First-principles data

rhombohedral magnesium zirconate (MgZrO3) (#161) by r²SCAN+rVV10 → unit cell volume (hexagonal axes, Z = 6) 342.3 Å³, volume per atom 11.41 Å³
KLaPdO3 (C2/m) by r2SCAN meta-GGA → unit cell volume 384.5 Å³, number of atoms in the cell 24
orthorhombic Pb5Sn2Si (#25) by PET-OMat-S (machine-learned potential) → unit cell volume (8 atoms) 307.0 Å³
tetragonal AgCuTi2 (#99) by r2SCAN meta-GGA → unit cell volume (Z = 1) 61.88 Å³
cubic FeEu2H6 (#225) by MACE-MPA-0 (machine-learned potential) → unit cell volume (Z = 4) 380.4 Å³
GaAl7 (P4/mmm) by r2SCAN meta-GGA → unit cell volume 128.2 Å³, number of formula units Z 1, volume per atom 16.03 Å³
cubic InPt4Dy (#216) by DFT (PBE) → unit cell volume (24 atoms) 445.9 Å³
rhombohedral AlGaPSb (#160) by DFT-LDA → unit cell volume (hexagonal axes) 286.6 Å³, number of formula units Z 3
tetragonal AlAuI4 (#82) by HSE06 hybrid DFT → unit cell volume 505.2 Å³, number of formula units Z 2
Zr4Rh5Sn4 (P-43m) by r2SCAN meta-GGA → unit cell volume 257.7 Å³, number of formula units Z 1
rhombohedral B6N5P (#155) by GFN1-xTB (tight binding) → unit cell volume (hexagonal axes, Z = 3) 347.5 Å³
tetragonal Ga8Co4Mg4CaSr2Ba (#139) by DFT (PBEsol) → unit cell volume 807.9 Å³, number of formula units Z 2